With r2SCAN, we obtain for Heusler alloy GeRu₂Ti a unit cell volume of 220.3 Å³ and a number of atoms in the cell of 16.

Calculations on PbSnSe2 in R3m with HSE06 yield a volume of the conventional unit cell (hexagonal axes, Z = 3) of 344.3 Å³ and a volume per atom of 28.69 Å³.

With SOGGA11, we obtain for orthorhombic NiSn₄ in Fmmm a volume of the conventional unit cell (Z = 4) of 491.7 Å³.

With PET-MAD-S 1.6 (machine-learned potential), we obtain for hexagonal Cu₅Si in P6̄2m a conventional cell volume (Z = 1) of 69.04 Å³.